crystal, space group, expt., functional, result
ZnO, R3m, ZnO (P63mc): hole mass 0.59 m_e (overall value), r2SCAN, DOS effective mass md* of the conduction band 0.19 m0; effective DOS Nc (T = 300 K) 2.1e+18 per cm³; energy separation to the next conduction band 2.20 eV; hole mass 1.9 m0; density of states effective mass of holes 3.1 m0; valence band effective density of states Nv at 300 K 1.4e+20 per cm³
TaWGe (tantalum tungsten germanide), P-62m, -, r2SCAN, L* 80; CIE a* -3; b* coordinate in CIELAB colour space 2; colour coordinate C* (CIELAB) 4